Computed values

HP1-SiS2 (+1.2% shear strain between [010] and [100]) was studied in GW (G0W0@r2SCAN), where its calculated minimum vertical band gap equals 5.265 eV.